DFT results

- V₂CoNi (P4/mmm): DFT (r2SCAN) V–Co nearest-neighbor distance 2.51 Å, minimum Ni–Ni interatomic distance 2.55 Å
- CoIr₄ (I4/m): DFT (r2SCAN) minimum Ir–Ir interatomic distance 2.66 Å, Co–Ir nearest-neighbor distance 2.67 Å
- CrMn₂Fe₆ (C2/m): DFT (r2SCAN) minimum Fe–Fe interatomic distance 2.42 Å, Mn–Fe nearest-neighbor distance 2.48 Å, Cr–Mn nearest-neighbor distance 2.50 Å
- Rb2Ba2NpO6 (C2/m): r2SCAN+U Np–O nearest-neighbor distance 2.07 Å, Ba–O nearest-neighbor distance 2.63 Å, Rb–O nearest-neighbor distance 2.86 Å